Simulation summary

According to r2SCAN+rVV10, CsTlWS4 (P21/m) has a B/G of 2.61, a vl of 2.41 km/s, a speed of sound (transverse waves) of 1.22 km/s, an average sound velocity of 1.36 km/s, a Debye temp. of 130 K and a lower limit of lattice thermal conductivity of 0.28 W m-1 K-1.

At the r2SCAN+rVV10 level, cubic CdSe(110) with a BaNb4O6(001) overlayer shows a minimum interfacial distance of 2.26 Å and an interfacial dipole shift of -3.05 eV.